Computed values

We ran r2SCAN+rVV10 with HSE06 band edges on F on S's site in CdIn4As4S (R3m) (in the growth that favours it most) and found that its formation energy with Fermi level in mid gap is 0.81 eV.
When O on S's site in 4H-ZnS (P63mc) (site 2b at 1/3 2/3 0.44, in the growth that favours it most) is calculated with r2SCAN with HSE06 band edges, the formation energy with Fermi level in mid gap is 0.61 eV.
When a fluorine substitutional on selenium (F$_{Se}$) in cubic HgRh$_{2}$Se$_{4}$ (Fd$\bar{3}$m) (growth conditions giving the lowest defect formation energy) is calculated with r2SCAN with HSE06 band edges, the formation energy with Fermi level in mid gap is 0.90 eV.
When a lithium substitutional on strontium (Li$_{Sr}$) in rhombohedral Sr$_{6}$YRh(BO$_{3}$)$_{6}$ (R$\bar{3}$) (growth conditions giving the lowest defect formation energy) is calculated with r2SCAN with HSE06 band edges (remark: further charges may be stable), the formation energy with Fermi level in mid gap is 0.74 eV.
When a carbon substitutional on phosphorus (C$_{P}$) in triclinic CuP$_{10}$ (P$\bar{1}$) (2i site at (0.17, 0.13, 0.01), under the growth conditions most favorable for the defect) is calculated with r2SCAN+rVV10 with HSE06 band edges, the formation energy with Fermi level in mid gap is 1.87 eV.
When a barium substitutional on potassium (Ba$_{K}$) in hexagonal K$_{6}$Na$_{3}$GaSb$_{4}$ (P6$_{3}$/mmc) (growth conditions giving the lowest defect formation energy) is calculated with r2SCAN+rVV10 with HSE06 band edges (remark: further charges may be stable), the formation energy with Fermi level in mid gap is 0.42 eV.
We ran r2SCAN with HSE06 band edges on the tin self-interstitial (Sn$_{i}$) in antiperovskite Ca$_{3}$SnO (Pm$\bar{3}$m) (growth conditions giving the lowest defect formation energy) (remark: further charges may be stable) and found that its formation energy with Fermi level in mid gap is 4.21 eV.
We ran r2SCAN with HSE06 band edges on a hydrogen interstitial (H$_{i}$) in monoclinic Ta$_{2}$O$_{5}$ (Cm) (growth conditions giving the lowest defect formation energy) (remark: further charges may be stable) and found that its formation energy with Fermi level in mid gap is -0.15 eV.
We ran r2SCAN+rVV10 with HSE06 band edges on a lithium substitutional on cadmium (Li$_{Cd}$) in orthorhombic ordered Hg$_{0.75}$Cd$_{0.25}$S (Pmn2$_{1}$) (growth conditions giving the lowest defect formation energy) and found that its formation energy with Fermi level in mid gap is 0.45 eV.
We ran r2SCAN+rVV10 with HSE06 band edges on O on As's site in BaGe2As2 (P42mc) (in the growth that favours it most) and found that its formation energy with Fermi level in mid gap is 1.89 eV.
When a fluorine substitutional on sulfur (F$_{S}$) in cubic ordered Mg$_{0.25}$Hg$_{0.75}$S (P$\bar{4}$3m) (growth conditions giving the lowest defect formation energy) is calculated with r2SCAN+rVV10 with HSE06 band edges, the formation energy with Fermi level in mid gap is 1.05 eV.
When a hydrogen interstitial (H$_{i}$) in antipolar orthorhombic HfO$_{2}$ (growth conditions giving the lowest defect formation energy) is calculated with r2SCAN with HSE06 band edges, the formation energy with Fermi level in mid gap is 1.07 eV.
When Hg on Cd's site in HgCdTe2 (P3m1) (in the growth that favours it most) is calculated with r2SCAN+rVV10 with HSE06 band edges, the formation energy with Fermi level in mid gap is 0.00 eV.
We ran r2SCAN with HSE06 band edges on a fluorine substitutional on sulfur (F$_{S}$) in perovskite CaHfS$_{3}$ (4c position, (x, y, z) = (0.47, 0.25, 0.62), growth chemical potentials minimizing the defect's E$_{form}$) and found that its formation energy with Fermi level in mid gap is 0.21 eV.
When the oxygen self-interstitial (O$_{i}$) in orthorhombic Na$_{2}$LuMoO$_{4}$(PO$_{4}$) (Ibca) (growth conditions giving the lowest defect formation energy) is calculated with r2SCAN with HSE06 band edges, the formation energy with Fermi level in mid gap is 2.16 eV.
We ran r2SCAN with HSE06 band edges on a zinc vacancy defect (v$_{Zn}$) in trigonal SrZn$_{2}$As$_{2}$ (P$\bar{3}$m1) (growth conditions giving the lowest defect formation energy) and found that its formation energy with Fermi level in mid gap is 0.55 eV.